Simulation summary

tetragonal Hf4ON4 in I4/m, no. 87 by r2SCAN -> net moment 0.00 μB/formula unit